Compound, Symmetry, Method, Result
FeGdGe2, No. 63, DFT-PBEsol, cell volume V 282.0 Å³; number of formula units Z 4
Rb3K4AgBr8, C2/m, r2SCAN+rVV10, cell volume V (Z = 2) 1127 Å³
Zr6IrSb2, P-62m, DFT (r2SCAN), cell volume V (9 atoms) 196.8 Å³
Ti3Hf2N5, No. 139, PET-MAD-S 1.6 (machine-learned potential), cell volume V 210.1 Å³; number of formula units Z 2
AlBSb2, Pmn21, DFT (r2SCAN), cell volume V (8 atoms) 186.9 Å³; volume per atom 23.37 Å³
cubic NbNaO3, -, DFT-PBE, cell volume V (Z = 1) 62.85 Å³
SnZnAg2S3Se, No. 1, DFT (r2SCAN), cell volume V (8 atoms) 190.1 Å³
Hf4InC3, P63/mmc, TPSS, cell volume V 240.5 Å³; number of atoms in the cell 16
LaAgSe, P63/mmc, DFT (r2SCAN), cell volume V (6 atoms) 150.7 Å³
PdK2, No. 191, PET-OMAD-S (machine-learned potential), cell volume V (Z = 1) 84.35 Å³
Cu2SrLi2N2, No. 141, DFT (r2SCAN), cell volume V 376.6 Å³; number of formula units Z 4
Bi2Ti2SrO, No. 123, r2SCAN+rVV10, cell volume V 137.0 Å³; number of atoms in the cell 6